Computed values

r2SCAN predicts that CuV2Se4 (Pm) has a Cu local moment of -0.12 μ_B.

r2SCAN gives CoMn2S4 (C2/m) a Co local moment of -2.18 μ_B and a Mn local moment of 3.63 μ_B.

r²SCAN+rVV10 predicts that RbMnZrSe3 (Cmcm) has a Mn local moment of 3.90 μ_B and a Zr local moment of -0.30 μ_B.

r²SCAN+rVV10 predicts that Na3Bi2CrSe6 (C2/m) has a Cr local moment of 2.97 μ_B.